{"formula": "IrZr2", "sg": "I4/mcm", "xc": "HSE06 hybrid DFT", "cell volume V [Å³]": 243.5, "number of atoms in the cell": 12}
{"formula": "CCaO3Sc3", "sg": "I4132", "xc": "r2SCAN meta-GGA", "cell volume V (Z = 8) [Å³]": 770.6}
{"formula": "Po2Rb3SeTaTe", "sg": "Cm", "xc": "rev-vdW-DF2", "cell volume V (16 atoms) [Å³]": 667.8, "volume per atom [Å³]": 41.74}
{"formula": "NbP3VW", "sg": "R3", "xc": "MACE-MPA-0 (machine-learned potential)", "cell volume V (hexagonal axes, Z = 3) [Å³]": 260.6}
{"formula": "ZnGdPtGe2", "sg": "I-4m2", "xc": "SevenNet-l3i5 (machine-learned potential)", "cell volume V [Å³]": 186.6, "number of atoms in the cell": 10}
{"formula": "Br5CdCsSr", "sg": "C2/c", "xc": "r2SCAN+rVV10", "cell volume V [Å³]": 1265, "number of formula units Z": 4}
{"formula": "InLiPtSn", "sg": "F-43m", "xc": "WC", "cell volume V [Å³]": 287.4, "number of atoms in the cell": 16}
{"formula": "LaPd3Si", "sg": "P4/nmm", "xc": "r2SCAN meta-GGA", "cell volume V [Å³]": 187.8, "number of formula units Z": 2}
{"formula": "ILa2N", "sg": "P63/mmc", "xc": "r2SCAN+rVV10", "cell volume V (8 atoms) [Å³]": 200.7}
{"formula": "La2Br2Cl3", "sg": "C2/m", "xc": "r2SCAN+rVV10", "cell volume V (Z = 2) [Å³]": 376.6}
{"formula": "cubic BaF2", "xc": "r2SCAN meta-GGA", "cell volume V (12 atoms) [Å³]": 239.8}
{"formula": "GaInS2", "sg": "P-6m2", "xc": "optB88-vdW", "cell volume V [Å³]": 197.0, "number of formula units Z": 2}
{"formula": "CaNi2Al3", "sg": "P6/mmm", "xc": "r2SCAN meta-GGA", "cell volume V (Z = 1) [Å³]": 96.72}
{"formula": "Cu2GeS2Se2Zn", "sg": "Fmm2", "xc": "DFT-LDA", "cell volume V (Z = 4) [Å³]": 615.8}
{"formula": "BaLiSr", "sg": "I4mm", "xc": "HISS", "cell volume V [Å³]": 300.2, "number of formula units Z": 2, "volume per atom [Å³]": 50.03}
{"formula": "pseudobrookite-type MgO5Ti2", "xc": "PET-OMat-S (machine-learned potential)", "cell volume V (Z = 4) [Å³]": 374.0}
{"formula": "SnP", "sg": "P-6m2", "xc": "PBE+D3(BJ)", "cell volume V (Z = 1) [Å³]": 43.53, "volume per atom [Å³]": 21.76}
{"formula": "AsO6PY2", "sg": "R3m", "xc": "DFT (PBEsol)", "cell volume V (hexagonal axes, Z = 3) [Å³]": 507.6, "volume per atom [Å³]": 16.92}
{"formula": "LaNbO8TaY", "sg": "C2", "xc": "DFT (PBEsol)", "cell volume V (24 atoms) [Å³]": 307.2}
{"formula": "As4Mo5", "sg": "I4/m", "xc": "r2SCAN meta-GGA", "cell volume V [Å³]": 305.1, "number of formula units Z": 2}
{"formula": "BaSrTi2O6", "sg": "Fm-3m", "xc": "PBE+U", "cell volume V [Å³]": 506.5, "number of atoms in the cell": 40}
{"formula": "Hf2Ti4Au3C3", "sg": "C2/c", "xc": "r2SCAN meta-GGA", "cell volume V [Å³]": 699.4, "number of formula units Z": 4, "volume per atom [Å³]": 14.57}
{"formula": "GaSb", "sg": "R-3m", "xc": "PET-MAD-S 1.6 (machine-learned potential)", "cell volume V (hexagonal axes, Z = 6) [Å³]": 348.7}
{"formula": "Cd3Mg2O6Zn", "sg": "C2/m", "xc": "r2SCAN meta-GGA", "cell volume V [Å³]": 268.8, "number of atoms in the cell": 24}